DFT results

formula & case & functional & remark & result \\
\hline
Ti$_5$Si$_3$(10$\bar{1}$1)/Si(001) contact with S dopant atoms on interfacial Si sites & 1.69×10¹⁴ per cm² & r²SCAN & another sort of site lies lower; the contact is strongly strained; a lone dopant may differ; an idealized interface; this method failed its lab check & substitutional site energy on the Ti site at the interface, relative to the main interface site 0.14 eV; relative energy (Si site in bulk-like Ti$_5$Si$_3$ vs. main interface site) 0.22 eV; E$_{rel}$ of an interstitial in the Ti$_5$Si$_3$ interior vs. the main interface site -1.41 eV \\
As substituting for Si at the TiN(111)/Si(111) interface & 1.95×10¹⁴ per cm² & HSE & a lone dopant may differ; an idealized interface; the same calculation in r2SCAN failed its lab check & E(Si site, interior of Si) − E(main interface site) 1.10 eV; energy difference ΔE (substitutional site in the 3rd Si atomic plane minus main interfacial site) 0.00 eV \\